{"compound": "Tm", "space_group": "Fm-3m", "method": "DFT (r2SCAN)", "imaginary part of the interband dielectric function at 3 eV": 10, "imaginary part of the interband dielectric function at 5 eV": 2.7}
{"compound": "orthorhombic Ta6NiRh5", "space_group": "Immm, No. 71", "method": "DFT (r2SCAN)", "imaginary part of the interband dielectric function at 0.5 eV": 53, "imaginary part of the interband dielectric function at 0.75 eV": 34, "imaginary part of the interband dielectric function at 1 eV": 27, "imaginary part of the interband dielectric function at 1.25 eV": 24, "imaginary part of the interband dielectric function at 1.5 eV": 22, "imaginary part of the interband dielectric function at 2 eV": 27}
{"compound": "tetragonal Zr2Co2Ag", "space_group": "P4/mbm, No. 127", "method": "DFT (r2SCAN)", "imaginary part of the interband dielectric function at 3 eV": 16, "imaginary part of the interband dielectric function at 5 eV": 6.8}
{"compound": "ScPtGaGe", "space_group": "C2/m", "method": "DFT (r2SCAN)", "imaginary part of the interband dielectric function at 0.5 eV": 34, "imaginary part of the interband dielectric function at 0.75 eV": 24, "imaginary part of the interband dielectric function at 1 eV": 24, "imaginary part of the interband dielectric function at 1.25 eV": 28, "imaginary part of the interband dielectric function at 1.5 eV": 27, "imaginary part of the interband dielectric function at 2 eV": 22}
{"compound": "monoclinic Ag2Au8Bi", "space_group": "C2/m, No. 12", "method": "DFT (r2SCAN)", "imaginary part of the interband dielectric function at 3 eV": 9.9, "imaginary part of the interband dielectric function at 5 eV": 4.9}
{"compound": "Pd5Cu6Zn", "space_group": "Immm", "method": "DFT (r2SCAN)", "imaginary part of the interband dielectric function at 3 eV": 10, "imaginary part of the interband dielectric function at 5 eV": 5.6}
{"compound": "orthorhombic Pt2Zn3", "space_group": "Fdd2, No. 43", "method": "DFT (r2SCAN)", "imaginary part of the interband dielectric function at 3 eV": 14, "imaginary part of the interband dielectric function at 5 eV": 8.5}
{"compound": "Y5BiTe4", "space_group": "Immm", "method": "r2SCAN+rVV10", "imaginary part of the interband dielectric function at 3 eV": 5.6, "imaginary part of the interband dielectric function at 5 eV": 9.5}
{"compound": "monoclinic Zr3Zn4Al2", "space_group": "C2/m, No. 12", "method": "DFT (r2SCAN)", "imaginary part of the interband dielectric function at 3 eV": 12, "imaginary part of the interband dielectric function at 5 eV": 12}
{"compound": "monoclinic Hf3CuSi3", "space_group": "C2/m, No. 12", "method": "DFT (r2SCAN)", "imaginary part of the interband dielectric function at 3 eV": 15, "imaginary part of the interband dielectric function at 5 eV": 11}
{"compound": "rhombohedral Y3MgAl8", "space_group": "R3m, No. 160", "method": "DFT (r2SCAN)", "imaginary part of the interband dielectric function at 3 eV": 18, "imaginary part of the interband dielectric function at 5 eV": 6.3}
{"compound": "tetragonal Pd5AgBi2", "space_group": "I4/mmm, No. 139", "method": "DFT (r2SCAN)", "imaginary part of the interband dielectric function at 0.5 eV": 38, "imaginary part of the interband dielectric function at 0.75 eV": 45, "imaginary part of the interband dielectric function at 1 eV": 44, "imaginary part of the interband dielectric function at 1.25 eV": 35, "imaginary part of the interband dielectric function at 1.5 eV": 26, "imaginary part of the interband dielectric function at 2 eV": 24}
{"compound": "orthorhombic TaCuAl", "space_group": "Amm2, No. 38", "method": "DFT (r2SCAN)", "imaginary part of the interband dielectric function at 0.5 eV": 69, "imaginary part of the interband dielectric function at 0.75 eV": 51, "imaginary part of the interband dielectric function at 1 eV": 49, "imaginary part of the interband dielectric function at 1.25 eV": 45, "imaginary part of the interband dielectric function at 1.5 eV": 31, "imaginary part of the interband dielectric function at 2 eV": 20}
{"compound": "Sn4SbP2", "space_group": "R-3m", "method": "r2SCAN+rVV10", "imaginary part of the interband dielectric function at 3 eV": 11, "imaginary part of the interband dielectric function at 5 eV": 5.1}
{"compound": "Ag4SbSe4", "space_group": "C2/m", "method": "r2SCAN+rVV10", "imaginary part of the interband dielectric function at 3 eV": 15, "imaginary part of the interband dielectric function at 5 eV": 5.9}
{"compound": "orthorhombic LiSr2Si3", "space_group": "Fddd, No. 70", "method": "DFT (r2SCAN)", "imaginary part of the interband dielectric function at 3 eV": 13, "imaginary part of the interband dielectric function at 5 eV": 7.1}
{"compound": "Mg4Pt2Au3", "space_group": "C2/m", "method": "DFT (r2SCAN)", "imaginary part of the interband dielectric function at 0.5 eV": 67, "imaginary part of the interband dielectric function at 0.75 eV": 45, "imaginary part of the interband dielectric function at 1 eV": 35, "imaginary part of the interband dielectric function at 1.25 eV": 27, "imaginary part of the interband dielectric function at 1.5 eV": 22, "imaginary part of the interband dielectric function at 2 eV": 12}
{"compound": "tetragonal Y2Ni3RuSi4", "space_group": "P-4m2, No. 115", "method": "DFT (r2SCAN)", "imaginary part of the interband dielectric function at 3 eV": 12, "imaginary part of the interband dielectric function at 5 eV": 7.9}
{"compound": "HfZr3Ir2", "space_group": "Pmc21", "method": "DFT (r2SCAN)", "imaginary part of the interband dielectric function at 3 eV": 15, "imaginary part of the interband dielectric function at 5 eV": 13}
{"compound": "cubic MgZrIrCu", "space_group": "F-43m, No. 216", "method": "DFT (r2SCAN)", "imaginary part of the interband dielectric function at 0.5 eV": 51, "imaginary part of the interband dielectric function at 0.75 eV": 49, "imaginary part of the interband dielectric function at 1 eV": 34, "imaginary part of the interband dielectric function at 1.25 eV": 19, "imaginary part of the interband dielectric function at 1.5 eV": 10, "imaginary part of the interband dielectric function at 2 eV": 12}
{"compound": "LaMg2Ga6", "space_group": "Immm", "method": "DFT (r2SCAN)", "imaginary part of the interband dielectric function at 3 eV": 23, "imaginary part of the interband dielectric function at 5 eV": 5.4}
{"compound": "orthorhombic CaIn2", "space_group": "Imma, No. 74", "method": "DFT (r2SCAN)", "imaginary part of the interband dielectric function at 3 eV": 14, "imaginary part of the interband dielectric function at 5 eV": 4.1}
{"compound": "BaAg12", "space_group": "I4/mmm", "method": "DFT (r2SCAN)", "imaginary part of the interband dielectric function at 0.5 eV": 125, "imaginary part of the interband dielectric function at 0.75 eV": 67, "imaginary part of the interband dielectric function at 1 eV": 53, "imaginary part of the interband dielectric function at 1.25 eV": 26, "imaginary part of the interband dielectric function at 1.5 eV": 16, "imaginary part of the interband dielectric function at 2 eV": 6.9}
{"compound": "PtSnSb", "space_group": "P21/c", "method": "DFT (r2SCAN)", "imaginary part of the interband dielectric function at 0.5 eV": 33, "imaginary part of the interband dielectric function at 0.75 eV": 14, "imaginary part of the interband dielectric function at 1 eV": 9.2, "imaginary part of the interband dielectric function at 1.25 eV": 11, "imaginary part of the interband dielectric function at 1.5 eV": 17, "imaginary part of the interband dielectric function at 2 eV": 20}